Simulation summary

- CsNa2F3 (Immm): r2SCAN+SOC cell volume 207.3 Å³, number of atoms in the cell 12, volume per atom 17.27 Å³
- GeBi₂Te₄ (No. 166): rVV10 cell volume (hexagonal axes, 21 atoms) 712.6 Å³
- RaSrMnAmO₆ (No. 216): r2SCAN+U cell volume 560.0 Å³, number of atoms in the cell 40
- CoRuO₄ (No. 14): r2SCAN+U cell volume 123.1 Å³, number of formula units Z 2, volume per atom 10.26 Å³
- PdMoS₄ (No. 74): PET-MAD-S 1.6 (machine-learned potential) cell volume 461.6 Å³, number of formula units Z 4
- La₂AgSi₂ (No. 12): PBEsol cell volume 467.9 Å³, number of formula units Z 4
- MgNiP₂O₇ (No. 4): r2SCAN+U cell volume 258.1 Å³, number of atoms in the cell 22, volume per atom 11.73 Å³
- osmium(IV) oxide (No. 136): RPBE cell volume 66.42 Å³, number of formula units Z 2, volume per atom 11.07 Å³